r²SCAN+U, an upper bound run on Bi2MnTiO6 [R3] finished: polarisation switching energy barrier Eb = 76.2 meV per atom